{"formula": "CaMg2Bi2", "sg": "P-3m1", "case": "Li on Mg's site, in the growth that favours it most", "xc": "r2SCAN+rVV10 with HSE06 band edges", "formation energy (charge 0, Fermi level at VBM) [eV]": 0.29, "formation energy (charge -1, Fermi level at VBM) [eV]": 0.30}
{"formula": "Sr2Si2Se5", "sg": "P2_1/c", "case": "Br_Se, Wyckoff 4e, fractional coordinates (0.33, 0.51, 0.29), defect formation energy minimized over allowed chemical potentials", "xc": "r2SCAN+rVV10 with HSE06 band edges", "formation energy (charge +1, Fermi level at VBM) [eV]": -0.97, "formation energy (charge -1, Fermi level at VBM) [eV]": 3.90}
{"formula": "AgMg2InSe4", "sg": "Cm", "case": "N_Se, Wyck. 2a, frac. coords. 0.19 0 0.2, most defect-favoring growth limit", "xc": "r2SCAN+rVV10 with HSE06 band edges", "formation energy (charge 0, Fermi level at VBM) [eV]": 3.54, "formation energy (charge -1, Fermi level at VBM) [eV]": 3.66}
{"formula": "TeSe", "sg": "P1", "case": "H_i, Δμ at the growth limit of lowest defect ΔHf", "xc": "r2SCAN+rVV10 with HSE06 band edges", "formation energy (charge +1, Fermi level at VBM) [eV]": 0.92, "formation energy (charge 0, Fermi level at VBM) [eV]": 1.91, "formation energy (charge -1, Fermi level at VBM) [eV]": 2.40}
{"formula": "orthorhombic Sb2Se3", "sg": "Pnma", "case": "Er on Sb's site, site 4c at 0.03 0.25 0.24, in the growth that favours it most", "xc": "r2SCAN+rVV10 with HSE06 band edges", "remark": "The perfect crystal gains by a distortion that a defect or a carrier set off in another calculation, so it is probably unstable at 0 K, and these numbers are for the undistorted form", "formation energy (charge +2, Fermi level at VBM) [eV]": 1.40, "formation energy (charge +1, Fermi level at VBM) [eV]": 0.96, "formation energy (charge 0, Fermi level at VBM) [eV]": 1.06, "formation energy (charge -1, Fermi level at VBM) [eV]": 2.27, "formation energy (charge -2, Fermi level at VBM) [eV]": 3.05}
{"formula": "GaAlO3", "sg": "Pna21", "case": "interstitial Ga, in the growth that favours it most", "xc": "r2SCAN with HSE06 band edges", "formation energy (charge +3, Fermi level at VBM) [eV]": -7.62, "formation energy (charge +1, Fermi level at VBM) [eV]": 2.13, "formation energy (charge 0, Fermi level at VBM) [eV]": 7.39}
{"formula": "M'-LuTaO4", "case": "Ta_i, Δμ at the growth limit of lowest defect ΔHf", "xc": "r2SCAN with HSE06 band edges", "formation energy (charge +5, Fermi level at VBM) [eV]": -12.78, "formation energy (charge +4, Fermi level at VBM) [eV]": -9.77, "formation energy (charge +3, Fermi level at VBM) [eV]": -6.65, "formation energy (charge +2, Fermi level at VBM) [eV]": -3.08, "formation energy (charge 0, Fermi level at VBM) [eV]": 4.99}
{"formula": "Ba3SnTeS4", "sg": "Cmcm", "case": "Nd on Ba's site, site 4c at 0 0.05 0.25, in the growth that favours it most", "xc": "r2SCAN+rVV10 with HSE06 band edges", "formation energy (charge +1, Fermi level at VBM) [eV]": -0.26, "formation energy (charge 0, Fermi level at VBM) [eV]": 1.53, "formation energy (charge -1, Fermi level at VBM) [eV]": 3.08}
{"formula": "Sm2O2(CN2)", "sg": "P-3m1", "case": "V_O, Δμ at the growth limit of lowest defect ΔHf", "xc": "r2SCAN with HSE06 band edges", "remark": "further charges may be stable", "formation energy (charge +2, Fermi level at VBM) [eV]": -4.09, "formation energy (charge +1, Fermi level at VBM) [eV]": -1.47, "formation energy (charge 0, Fermi level at VBM) [eV]": 2.07, "formation energy (charge -1, Fermi level at VBM) [eV]": 6.71, "formation energy (charge -2, Fermi level at VBM) [eV]": 11.50, "formation energy (charge -3, Fermi level at VBM) [eV]": 16.76}
{"formula": "Na2CuH3", "sg": "Cmce", "case": "H vacancy, site 8f at 0 0.16 0.95, in equilibrium with the phases into which the crystal would decompose", "xc": "r2SCAN with HSE06 band edges", "remark": "further charges may be stable", "formation energy (charge +1, Fermi level at VBM) [eV]": -0.61, "formation energy (charge 0, Fermi level at VBM) [eV]": 1.14, "formation energy (charge -1, Fermi level at VBM) [eV]": 3.72}
{"formula": "FeSe2", "sg": "Pa-3", "case": "O on Se's site, in the growth that favours it most", "xc": "r2SCAN with HSE06 band edges", "formation energy (charge +2, Fermi level at VBM) [eV]": -0.03, "formation energy (charge +1, Fermi level at VBM) [eV]": 1.49, "formation energy (charge 0, Fermi level at VBM) [eV]": 2.63}
{"formula": "MgCdSi2As4", "sg": "I-4", "case": "As vacancy, in the growth that favours it most", "xc": "r2SCAN with HSE06 band edges", "formation energy (charge +3, Fermi level at VBM) [eV]": 1.99, "formation energy (charge +2, Fermi level at VBM) [eV]": 2.01, "formation energy (charge +1, Fermi level at VBM) [eV]": 2.08, "formation energy (charge 0, Fermi level at VBM) [eV]": 2.73, "formation energy (charge -1, Fermi level at VBM) [eV]": 3.53, "formation energy (charge -2, Fermi level at VBM) [eV]": 5.39}
{"formula": "Ag2CuAsS4", "sg": "I-4", "case": "S vacancy, in the growth that favours it most", "xc": "r2SCAN with HSE06 band edges", "remark": "further charges may be stable", "formation energy (charge 0, Fermi level at VBM) [eV]": 0.74}
{"formula": "3R-YCuO2", "case": "C_O, Δμ at the growth limit of lowest defect ΔHf", "xc": "r2SCAN with HSE06 band edges", "formation energy (charge +4, Fermi level at VBM) [eV]": 6.99, "formation energy (charge +3, Fermi level at VBM) [eV]": 7.28, "formation energy (charge +1, Fermi level at VBM) [eV]": 8.68, "formation energy (charge 0, Fermi level at VBM) [eV]": 8.50, "formation energy (charge -1, Fermi level at VBM) [eV]": 10.69, "formation energy (charge -2, Fermi level at VBM) [eV]": 13.58}
{"formula": "ordered Mg0.5Cd0.25Zn0.25Se", "sg": "I-42m", "case": "In_Cd, Δμ at the growth limit of lowest defect ΔHf", "xc": "r2SCAN+rVV10 with HSE06 band edges", "remark": "further charges may be stable", "formation energy (charge +1, Fermi level at VBM) [eV]": -1.49, "formation energy (charge -1, Fermi level at VBM) [eV]": 3.82}
{"formula": "Mg6Se5S", "sg": "C2/m", "case": "Al_Mg, Wyckoff 4i, x = 0.26, y = 0, z = 0.75, growth conditions giving the defect its lowest formation energy", "xc": "r2SCAN with HSE06 band edges", "formation energy (charge +1, Fermi level at VBM) [eV]": -1.32, "formation energy (charge 0, Fermi level at VBM) [eV]": 1.31, "formation energy (charge -1, Fermi level at VBM) [eV]": 4.04}
{"formula": "Cs2LiAl3F12", "sg": "R-3m", "case": "V_F, Wyck. 18h, x/a = 0.14, y/b = 0.86, z/c = 0.93, allowed chemical potentials that minimize the defect's E_f", "xc": "r2SCAN with HSE06 band edges", "formation energy (charge +1, Fermi level at VBM) [eV]": -5.69, "formation energy (charge 0, Fermi level at VBM) [eV]": 1.72, "formation energy (charge -1, Fermi level at VBM) [eV]": 10.10}
{"formula": "Ca2ZnO3", "sg": "Cmc21", "case": "Li on Zn's site, in the growth that favours it most", "xc": "r2SCAN with HSE06 band edges", "formation energy (charge +1, Fermi level at VBM) [eV]": 0.47, "formation energy (charge 0, Fermi level at VBM) [eV]": 1.19, "formation energy (charge -1, Fermi level at VBM) [eV]": 2.43}
{"formula": "beta-K2CO3", "case": "K_i, Δμ at the growth limit of lowest defect ΔHf", "xc": "r2SCAN with HSE06 band edges", "remark": "further charges may be stable", "formation energy (charge 0, Fermi level at VBM) [eV]": 2.99}
{"formula": "Nd10S19", "sg": "P42/n", "case": "Cl on S's site, site 2a at 0.25 0.25 0.25, in the growth that favours it most", "xc": "r2SCAN with HSE06 band edges", "formation energy (charge +1, Fermi level at VBM) [eV]": -0.41, "formation energy (charge 0, Fermi level at VBM) [eV]": 0.76}
{"formula": "Li4InAsO6", "sg": "C2", "case": "F_O, 4c position, (x, y, z) = (0.22, 0.01, 0.73), growth chemical potentials minimizing the defect's E_form", "xc": "r2SCAN with HSE06 band edges", "formation energy (charge +1, Fermi level at VBM) [eV]": -2.06, "formation energy (charge 0, Fermi level at VBM) [eV]": 1.71, "formation energy (charge -1, Fermi level at VBM) [eV]": 5.10}
{"formula": "LaAgOTe", "sg": "P4/nmm", "case": "Ag vacancy, in the growth that favours it most", "xc": "r2SCAN with HSE06 band edges", "formation energy (charge 0, Fermi level at VBM) [eV]": 0.60, "formation energy (charge -1, Fermi level at VBM) [eV]": 0.62}
{"formula": "ordered ZnSe0.5S0.5", "sg": "P3m1", "case": "Mn_Zn, Wyckoff position 1b at (1/3, 2/3, 0.48), growth conditions that minimize the defect formation energy", "xc": "r2SCAN with HSE06 band edges", "formation energy (charge -1, Fermi level at VBM) [eV]": 3.51}
{"formula": "KTaS5", "sg": "P2_1/c", "case": "P_S, Wyckoff 4e, fractional coordinates (0.45, 0.08, 0.05), defect formation energy minimized over allowed chemical potentials", "xc": "r2SCAN with HSE06 band edges", "formation energy (charge +1, Fermi level at VBM) [eV]": 1.96, "formation energy (charge 0, Fermi level at VBM) [eV]": 2.56, "formation energy (charge -1, Fermi level at VBM) [eV]": 3.57}
{"formula": "O3-NaRhO2", "case": "Na_Rh, Δμ at the growth limit of lowest defect ΔHf", "xc": "r2SCAN with HSE06 band edges", "formation energy (charge -2, Fermi level at VBM) [eV]": 3.23}
{"formula": "chalcopyrite ZnGeP2", "sg": "I-42d", "case": "P on Zn's site, in the growth that favours it most", "xc": "r2SCAN with HSE06 band edges", "formation energy (charge +3, Fermi level at VBM) [eV]": 0.62, "formation energy (charge +2, Fermi level at VBM) [eV]": 0.74, "formation energy (charge +1, Fermi level at VBM) [eV]": 1.22, "formation energy (charge 0, Fermi level at VBM) [eV]": 2.33, "formation energy (charge -1, Fermi level at VBM) [eV]": 3.65, "formation energy (charge -2, Fermi level at VBM) [eV]": 5.68}
{"formula": "Ca11Al14O32", "sg": "C2", "case": "Ca_Al, 4c position, (x, y, z) = (0.02, 0.13, 0.29), growth chemical potentials minimizing the defect's E_form", "xc": "r2SCAN with HSE06 band edges", "remark": "further charges may be stable", "formation energy (charge 0, Fermi level at VBM) [eV]": 3.09, "formation energy (charge -1, Fermi level at VBM) [eV]": 5.24}
{"formula": "NH4ScAs2O7", "sg": "P2_1/c", "case": "Si_As, Wyckoff 4e, x = 0.13, y = 0.59, z = 0.83, equilibrated with the competing phases the compound would decompose into", "xc": "r2SCAN with HSE06 band edges", "remark": "The perfect crystal gains by a distortion that a defect or a carrier set off in another calculation, so it is probably unstable at 0 K, and these numbers are for the undistorted form", "formation energy (charge +1, Fermi level at VBM) [eV]": 2.05, "formation energy (charge 0, Fermi level at VBM) [eV]": 2.30, "formation energy (charge -1, Fermi level at VBM) [eV]": 3.87}
{"formula": "antifluorite Li2O", "case": "S_O, Δμ at the growth limit of lowest defect ΔHf", "xc": "r2SCAN with HSE06 band edges", "formation energy (charge +1, Fermi level at VBM) [eV]": 0.92, "formation energy (charge 0, Fermi level at VBM) [eV]": 2.05}
{"formula": "RbSbBrF3", "sg": "P-1", "case": "Sn_Sb, Δμ at the growth limit of lowest defect ΔHf", "xc": "r2SCAN with HSE06 band edges", "formation energy (charge +1, Fermi level at VBM) [eV]": -0.26, "formation energy (charge 0, Fermi level at VBM) [eV]": 1.38, "formation energy (charge -1, Fermi level at VBM) [eV]": 3.04}
{"formula": "ordered Ga0.125Al0.875N", "sg": "Cm", "case": "Si_Ga, Δμ at the growth limit of lowest defect ΔHf", "xc": "r2SCAN with HSE06 band edges", "formation energy (charge +1, Fermi level at VBM) [eV]": -2.81, "formation energy (charge 0, Fermi level at VBM) [eV]": 2.36, "formation energy (charge -1, Fermi level at VBM) [eV]": 8.17}
{"formula": "Ti2SnO6", "sg": "P-31m", "case": "Sb_Sn, Δμ at the growth limit of lowest defect ΔHf", "xc": "r2SCAN with HSE06 band edges", "formation energy (charge +1, Fermi level at VBM) [eV]": -2.79, "formation energy (charge -1, Fermi level at VBM) [eV]": 3.27}